DFT results

Crystal  Symmetry  Theory  Plasma frequency [eV]  Rms Fermi velocity [×10⁵ m/s]  Resistivity times mean free path [×10⁻¹⁶ Ω m²]  Lowest plasma frequency [eV]  Highest plasma frequency [eV]  Resistivity times mean free path along best axis [×10⁻¹⁶ Ω m²]
AuSb₂P  Pmm2, orthorhombic  DFT-r2SCAN  6.81  12.1  13.1  6.24  7.30  11.7
Y₃Ru  Pnma, orthorhombic  DFT-r2SCAN  1.82  2.34  36.8  1.68  1.94  32.7
La₈CoRuPd₂  P2/m, monoclinic  DFT-r2SCAN  2.23  2.45  26.4  2.05  2.44  23.4
Ca₂PdAu₃Ga₄  P4̄m2, tetragonal  DFT-r2SCAN  5.16  7.23  14.0  2.48  6.07  10.2